Simulation summary

Task: estimate the r2SCAN+rVV10 result for Zn–Al–O glass (34.2 at.% Zn, 12.6 at.% Al and 53.2 at.% O) (remark: a learned potential made the glass; this method failed its lab check; its conductivities tend to be low).
Answer: Allen-Feldman thermal conductivity (600 K) 0.852 W/(m K)

Task: estimate the r2SCAN+rVV10 result for SiC$_{4.556}$ glass (density 2.931 g/cm³) (remark: a learned potential made the glass; this method failed its lab check; its conductivities tend to be low).
Answer: Allen-Feldman thermal conductivity (600 K) 1.98 W/(m K)

Q: What does r2SCAN+rVV10 give for AsTeSe glass (atomic ratio As:Te:Se = 9:40:51) (remark: a learned potential made the glass; this method failed its lab check; its conductivities tend to be low)?
A: The Allen-Feldman thermal conductivity (600 K) is 0.137 W/(m K).

Task: estimate the r2SCAN+rVV10 result for amorphous Hf33Al29La25Zr13 oxide (remark: a learned potential made the glass; this method failed its lab check; its conductivities tend to be low).
Answer: Allen-Feldman thermal conductivity (600 K) 0.918 W/(m K)